DFT results

[DFT-r2SCAN] magnesium iridium antimonide (MgIrSb) [#216]: least plasma energy over polarisations = 6.51 eV, share of sunlight that a flat surface absorbs = 35 %, plasmonic quality −ε1/ε2 at 633 nm = 0.23, reflectance at 633 nm = 45 %, transmittance of daylight through a film 10 nm thick = 39 %, contrast of the reflectance between polarisations at 633 nm = 0 points
[r2SCAN+rVV10] Lu₂OsCF₂ [#71]: least plasma energy over polarisations = 0.41 eV, share of sunlight that a flat surface absorbs = 58 %, plasmonic quality −ε1/ε2 at 633 nm = 0.00, reflectance at 633 nm = 32 %, contrast of the reflectance between polarisations at 633 nm = 25 points
[r2SCAN+rVV10] Sc2HfSe4 [P2/c], wavelength: 633, thickness: 200: least plasma energy over polarisations = 2.79 eV, ratio of the second-greatest to the greatest of the three principal plasma energies = 0.74, width of the clear window above the lowest plasmon = 0.00 eV, reflectance at 633 nm = 15 %, plasmonic quality −ε1/ε2 at 633 nm = 0.00, lightness L* = 54
[r2SCAN+rVV10] intermetallic NaMgSn [#194]: least plasma energy over polarisations = 3.45 eV, share of sunlight that a flat surface absorbs = 44 %, plasmonic quality −ε1/ε2 at 1064 nm = 0.67, reflectance at 1064 nm = 70 %, transmittance of daylight through a film 10 nm thick = 35 %, contrast of the reflectance between polarisations at 1064 nm = 33 points
[DFT-PBEsol] Au3Cd [P63/mmc], wavelength: 633, thickness: 10: least plasma energy over polarisations = 7.22 eV, ratio of the second-greatest to the greatest of the three principal plasma energies = 0.83, reflectance at 633 nm = 84 %, plasmonic quality −ε1/ε2 at 633 nm = 2.64, lightness L* = 87, redness a* = 4
[DFT-PBE] intermetallic ScIn₂Sn₂ [#65], wavelength: 300, thickness: 10: least plasma energy over polarisations = 4.75 eV, reflectance at 300 nm = 74 %, plasmonic quality −ε1/ε2 at 300 nm = 1.54, lightness L* = 89, redness a* = 1, yellowness b* = 2